{"compound": "omeiite (OsAs2)", "method": "r²SCAN", "conventional cell volume (6 atoms) [Å³]": 102.3, "volume per atom [Å³]": 17.05}
{"compound": "MgLaCd2 intermetallic", "space_group": "Fm-3m, No. 225", "method": "r²SCAN", "unit cell volume [Å³]": 408.9, "number of formula units Z": 4}
{"compound": "TlBa2BiTi4O12", "space_group": "Amm2, No. 38", "method": "r²SCAN", "cell volume V (Z = 2) [Å³]": 543.6}
{"compound": "alpha-ditantalum carbide", "method": "r²SCAN", "unit cell volume (3 atoms) [Å³]": 41.37}
{"compound": "C7H13NO2", "space_group": "P-1, No. 2", "method": "r2SCAN+rVV10", "cell volume V (Z = 2) [Å³]": 341.8}
{"compound": "zincblende indium mononitride", "method": "GGA-PBE", "volume of the conventional unit cell [Å³]": 129.0, "number of atoms in the cell": 8}
{"compound": "ordered Cd0.25Hg0.75Te", "space_group": "I-42m, No. 121", "method": "GGA-PBEsol", "unit cell volume [Å³]": 550.5, "number of atoms in the cell": 16}
{"compound": "Sm2Mn3Sb4S12", "space_group": "C2/m, No. 12", "method": "BEEF-vdW", "volume of the unit cell [Å³]": 962.2, "number of formula units Z": 2}
{"compound": "ordered InTe0.5Se0.5", "space_group": "R3m, No. 160", "method": "PBE+D3(BJ)", "unit-cell volume (hexagonal axes) [Å³]": 383.7, "number of atoms in the cell": 12, "volume per atom [Å³]": 31.98}
{"compound": "CrCo8 intermetallic", "space_group": "I4/mmm, No. 139", "method": "r²SCAN", "cell volume V (Z = 2) [Å³]": 201.1}
{"compound": "Tl2Hg4AlCl9", "space_group": "P1", "method": "HSEsol", "volume of the unit cell (Z = 1) [Å³]": 500.3, "volume per atom [Å³]": 31.27}
{"compound": "white elemental phosphorus", "space_group": "P-1, No. 2", "method": "PET-MAD-S 1.6+D3(BJ) (machine-learned potential)", "cell volume V (24 atoms) [Å³]": 618.6}
{"compound": "strontium antimonide (Sr2Sb)", "space_group": "I4/mmm, No. 139", "method": "r²SCAN", "volume of the unit cell (Z = 4) [Å³]": 454.5}
{"compound": "MnCoPt3Ni3 intermetallic", "space_group": "Pmm2, No. 25", "method": "GGA-PBE", "unit-cell volume [Å³]": 105.6, "number of atoms in the cell": 8}
{"compound": "CaCuGaP2", "space_group": "I-4m2", "method": "PET-OMat-S (machine-learned potential)", "unit cell volume (10 atoms) [Å³]": 182.8}
{"compound": "TaCoIr2", "space_group": "P4/mmm", "method": "r²SCAN", "cell volume V (Z = 1) [Å³]": 56.36}
{"compound": "Cu3AsSeS3", "space_group": "Cm, No. 8", "method": "MACE-MPA-0 (machine-learned potential)", "cell volume V (Z = 2) [Å³]": 310.8, "volume per atom [Å³]": 19.42}
{"compound": "manganese scandium sulfide (MnSc2S4)", "space_group": "Imma, No. 74", "method": "r²SCAN", "unit cell volume (28 atoms) [Å³]": 606.8}
{"compound": "Fe5Pd4Pt intermetallic", "space_group": "P4/mmm, No. 123", "method": "EAM (force field)", "unit cell volume [Å³]": 132.4, "number of formula units Z": 1}
{"compound": "Nb3Al8 intermetallic", "space_group": "C2/m, No. 12", "method": "PET-OMat-S (machine-learned potential)", "unit cell volume [Å³]": 357.2, "number of formula units Z": 2}
{"compound": "CdInSbTe", "space_group": "R3m, No. 160", "method": "r2SCAN+rVV10", "cell volume V (hexagonal axes, 12 atoms) [Å³]": 416.2}
{"compound": "hafnium titanium oxide (Hf7TiO16)", "space_group": "P1, No. 1", "method": "r²SCAN", "cell volume V [Å³]": 263.8, "number of formula units Z": 1, "volume per atom [Å³]": 10.99}
{"compound": "A15 V3Rh", "method": "PET-MAD-S 1.6 (machine-learned potential)", "unit-cell volume [Å³]": 106.9, "number of formula units Z": 2}
{"compound": "AgP2VS6", "space_group": "P2/c, No. 13", "method": "rev-vdW-DF2", "unit cell volume [Å³]": 399.5, "number of atoms in the cell": 20}
{"compound": "K3SbTe4", "space_group": "I-43m, No. 217", "method": "GGA-PBEsol", "unit cell volume [Å³]": 592.8, "number of atoms in the cell": 16, "volume per atom [Å³]": 37.05}
{"compound": "Hf2CN", "space_group": "P4/mmm", "method": "PET-OMAD-S (machine-learned potential)", "volume of the unit cell (Z = 1) [Å³]": 47.16}
{"compound": "GeV3O9", "space_group": "P4/ncc", "method": "r2SCAN+U", "conventional cell volume (52 atoms) [Å³]": 727.5}
{"compound": "Cu2TiO4", "space_group": "Fd-3m", "method": "MACE-MPA-0 (machine-learned potential)", "unit cell volume [Å³]": 601.0, "number of atoms in the cell": 56}
{"compound": "YRu2AsP", "space_group": "I4mm", "method": "PET-OMat-S (machine-learned potential)", "unit cell volume (Z = 2) [Å³]": 167.5}
{"compound": "Fe4Ni7Pt intermetallic", "space_group": "P-1, No. 2", "method": "r²SCAN", "cell volume (Z = 1) [Å³]": 137.8, "volume per atom [Å³]": 11.48}
{"compound": "vanadium cobalt phosphide (VCoP)", "space_group": "P21/m, No. 11", "method": "r²SCAN", "unit cell volume (18 atoms) [Å³]": 204.7, "volume per atom [Å³]": 11.37}
{"compound": "defect chalcopyrite cadmium selenogallate", "method": "SevenNet-l3i5 (machine-learned potential)", "unit-cell volume [Å³]": 380.5, "number of atoms in the cell": 14, "volume per atom [Å³]": 27.18}